## K2Re3Se6 (C2/c)
r2SCAN results
unit cell volume: 2179 Å³
number of atoms in the cell: 88

## Cr2AlC MAX phase (P63/mmc, hexagonal)
PET-OMat-S (machine-learned potential) results
unit cell volume: 88.82 Å³
number of formula units Z: 2

## TaMoS3Te (P3m1)
PBE+D3(BJ) results
unit cell volume (6 atoms): 114.4 Å³
volume per atom: 19.06 Å³

## LaIr2 (Fd-3m)
PBE results
unit cell volume: 463.4 Å³
number of atoms in the cell: 24
volume per atom: 19.31 Å³

## Li3AuMn2O4 (Fddd, orthorhombic)
PBE+U results
unit cell volume: 985.6 Å³
number of formula units Z: 8

## MoIr5 (Amm2, orthorhombic)
PBEsol results
unit cell volume (12 atoms): 170.6 Å³

## Pb2ZrTiO6 (Pmm2)
MACE-MPA-0 (machine-learned potential) results
remark: doubtful: it relaxed to a cell whose proportions differ from the given one's by over 8%
unit cell volume (10 atoms): 147.3 Å³
volume per atom: 14.73 Å³

## ScTaOs2 (Fm-3m)
PBE results
unit cell volume (Z = 4): 260.3 Å³